DFT results

According to r²SCAN, CaSmGa₄ [F4̄3m] has a unit-cell volume of 483.8 Å³ and a number of atoms in the cell of 24.
According to r²SCAN, Zr₃CdO [Cmcm] has a volume of the conventional unit cell of 364.0 Å³ and a number of atoms in the cell of 20.
At the r²SCAN level, ScMnSi [Pnma] shows a unit cell volume (Z = 4) of 198.4 Å³.
According to GGA-PBEsol, ZrTiIr [Imma] has a conventional cell volume (12 atoms) of 204.7 Å³.
According to GGA-PBEsol, NaMg₂Cd₂P₃ [R3̄m] has a volume of the unit cell (hexagonal axes, 24 atoms) of 519.8 Å³.
According to r2SCAN+rVV10, TiP [I4₁md] has a volume of the conventional unit cell (8 atoms) of 124.1 Å³.
At the revTPSS level, Ti4Rh4Bi3As [P-43m] shows a unit cell volume of 228.2 Å³ and a number of atoms in the cell of 12.
At the r²SCAN level, Nb₆WBi [Pm3̄] shows a volume of the conventional unit cell of 147.8 Å³ and a number of formula units Z of 1.
According to r²SCAN, Rb₂MgZnF₆ [Fm3̄m] has a volume of the unit cell of 544.4 Å³ and a number of formula units Z of 4.
According to GGA-PBEsol, Ti₄AlCN₂ [P6̄m2] has a cell volume of 90.72 Å³, a number of atoms in the cell of 8 and a volume per atom of 11.34 Å³.
According to optB88-vdW, WCoPt [Imm2] has a cell volume of 83.59 Å³, a number of atoms in the cell of 6 and a volume per atom of 13.93 Å³.
According to revTPSS, LaYPt2B2N2 [P4mm] has a cell volume of 109.3 Å³, a number of atoms in the cell of 8 and a volume per atom of 13.66 Å³.
At the r2SCAN+rVV10 level, CsInO₂ [P4/nmm] shows a cell volume V of 158.4 Å³ and a number of formula units Z of 2.
According to r2SCAN+rVV10, Na₂Ba₂OTe₂ [P4/nmm] has a volume of the conventional unit cell of 438.2 Å³, a number of atoms in the cell of 14 and a volume per atom of 31.30 Å³.
At the GGA-PBEsol level, TaCu₂ [P6/mmm] shows a unit cell volume (Z = 1) of 39.97 Å³ and a volume per atom of 13.32 Å³.
According to rev-vdW-DF2, TiGeTe₄ [Cmc2₁] has a unit cell volume of 671.8 Å³ and a number of atoms in the cell of 24.
According to PBE+D3, K₄Pb₂P₂BrCl [Immm] (remark: doubtful: the k-mesh, or the interpolation on it, may be too coarse) has a unit-cell volume of 696.0 Å³, a number of formula units Z of 2 and a volume per atom of 34.80 Å³.
At the r2SCAN+rVV10 level, NbSnPt₂Se₈ [P2/m] shows a conventional cell volume (12 atoms) of 279.4 Å³.
At the r2SCAN+rVV10 level, VRh3 [Pm-3m] shows a volume of the unit cell (Z = 1) of 53.28 Å³ and a volume per atom of 13.32 Å³.
According to PBE+D3, Sr2ZnBi2 [Ibam] has a conventional cell volume of 678.9 Å³, a number of atoms in the cell of 20 and a volume per atom of 33.94 Å³.
At the r2SCAN+rVV10 level, MoCu₂Ni [P4/mmm] (remark: doubtful: a missing or small moment may come from starting with too little spin, or none) shows a conventional cell volume (Z = 1) of 49.60 Å³ and a volume per atom of 12.40 Å³.
At the DFT-LDA level, cubic ReO₃ [Pm3̄m] shows a cell volume V of 50.73 Å³, a number of formula units Z of 1 and a volume per atom of 12.68 Å³.
According to GGA-PBEsol, CdSe [P63/mmc] has a conventional cell volume of 90.54 Å³ and a number of formula units Z of 2.
At the AM05 level, gamma-CuBr [F-43m] shows a unit cell volume (8 atoms) of 176.0 Å³.
According to AM05, InGa₂Al₂As₅ [Imm2] has a unit cell volume of 478.3 Å³ and a number of formula units Z of 2.
According to PBE+D3(BJ), CdCl2-type NiCl₂ [R3̄m] has a unit cell volume (hexagonal axes) of 177.4 Å³ and a number of formula units Z of 3.
At the r²SCAN level, CoTiN₂ [P3m1] shows a cell volume (Z = 1) of 38.87 Å³.
According to r2SCAN+U, Cr₇O₁₂ [P1̄] has a volume of the conventional unit cell of 190.8 Å³ and a number of formula units Z of 1.
At the r²SCAN level, AgCuAl [Cc] shows a volume of the unit cell of 173.2 Å³ and a number of formula units Z of 4.
At the r²SCAN level, RbAu₃Se₂ [P3̄m1] shows a conventional cell volume (6 atoms) of 178.1 Å³.
At the GGA-PBEsol level, In3NAs2 [I-4m2] shows a volume of the unit cell (12 atoms) of 278.8 Å³.
According to r2SCAN+rVV10, MgCdTeSe [Cc] has a unit cell volume (16 atoms) of 486.1 Å³ and a volume per atom of 30.38 Å³.